Computed values

[GFN1-xTB (tight binding)] Ge5C3 [P-43m]: arithmetic mean of the Voigt and Reuss shear moduli = 68.89 GPa, Young's modulus E in the Hill approximation = 173.6 GPa, highest zone-center phonon frequency of the computed cell = 513.4 cm-1, enthalpy of mixing ΔH_mix with respect to pure Fd-3m germanium and Fd-3m carbon = 1014 meV/atom, ν_VRH = 0.260, Vickers hardness predicted by an empirical model = 10.40 GPa
[DFT-PBEsol] half-Heusler TiPtGe [F-43m]: arithmetic mean of the Voigt and Reuss shear moduli = 64.11 GPa, Young's modulus E in the Hill approximation = 170.6 GPa, C11 = 223.8 GPa, C12 = 139.8 GPa, C44 = 85.14 GPa